DFT results

RbScTe2 [R-3m], (11-20) facet, 10.6 Å film by DFT-LDA (remark: doubtful: it includes the strain energy of another functional's geometry) => surface energy 0.50 J/m2
CaYAg3 [Cmcm] by DFT (r2SCAN) => interband ε2 (3 eV) 4.2, interband ε2 (5 eV) 4.5
MnGeTeO6 [P312] by r2SCAN+U => largest spin moment within a sphere 4.35 μB
N [C222_1] by HSE06+BSE => binding energy of the lowest direct exciton 6.398 eV, energy of the lowest bright exciton 7.727 eV, onset of strong absorption (10 per μm) 7.624 eV, reflectance at 589 nm 2.767 %, refractive index at 589 nm 1.399; vs measured: N2 (solid): refractive index 1.22 (4 K)
Pt7Zn [Fm-3m] by optB86b-vdW => bulk modulus 250 GPa
Li2PdH2 [I4/mmm] by DFT (r2SCAN) => unscreened plasma energy of free electrons 3.24 eV, least unscreened plasma energy over polarisations 0.92 eV, lowest plasmon 4.37 eV, interband onset 0.40 eV, width of clear window above plasmon 0.00 eV, plasmonic quality −ε1/ε2 at 633 nm 1.9
Zr4V2C3N3 [P3m1] by hybrid DFT (HSE06) => largest spin moment on one atom 2.005 μB
Tl2CdPuSe4 [P2/m] by r2SCAN+rVV10 => electron density of states mass 5.7 m_e, effective density of conduction states at 300 K 3.4e+20 per cm³, distance to the next conduction band of its spin 0.02 eV, hole mass 0.63 m_e, hole density of states mass 1.4 m_e, effective density of valence states at 300 K 4.4e+19 per cm³
4H hexagonal Ag by DFT (r2SCAN) => colour CIELAB (L*) 98, colour CIELAB (a*) 0.00, colour CIELAB (b*) 2, colour CIELAB (C*) 2
Zr2AlN [C2/m] by PET-OMat-S (machine-learned potential) => bulk modulus 122 GPa
Au3Nb–a-ZrO2 interface by DFT (r2SCAN) (remark: a learned potential made the glass) => work function of the parted electrode 4.63 eV, unrelaxed work of separation 0.759 J/m²
Ba2CaBi2 [Cmc2_1], lanthanum at the barium position (La_Ba), site 4a at 0 0.04 0, in the growth that favours it most by r2SCAN+rVV10 with HSE06 band edges => formation energy with Fermi level in mid gap 0.53 eV
MnPtS4 [C2/m] by r2SCAN+rVV10 => formation energy -0.66 eV/atom
NbV2B4 [Immm] by DFT (r2SCAN) => elastic constant (C11) 629 GPa, elastic constant (C12) 153 GPa, elastic constant (C13) 112 GPa, elastic constant (C22) 511 GPa, elastic constant (C23) 163 GPa, elastic constant (C33) 625 GPa
NiTi6N3 [P2_1/m] by DFT (r2SCAN) => mean Bader charge (Ni) -1.75 e, mean Bader charge (Ti) 1.25 e, mean Bader charge (N) -1.92 e
Sc2Mo3Si4 [Pnma], hole carriers by r2SCAN with spin–orbit coupling (remark: The undoped crystal's own electrons and holes change the coefficient by 10 μV/K or more up to 10²¹ per cm³ at 300 K, up to 10²¹ at 600 K and up to 10²¹ at 900 K, and the second set's often at heavier doping and lower temperature too. Those values, of which some even have their sign reversed, hang on the overlap, and on giving electrons and holes the same relaxation time. HSE06 gives these bands no gap) => highest power factor over relaxation time (300 K) 8.5 ×10¹⁰ W/(m K² s), highest power factor over relaxation time (600 K) 4.4 ×10¹⁰ W/(m K² s), highest power factor over relaxation time (900 K) 0.75 ×10¹⁰ W/(m K² s)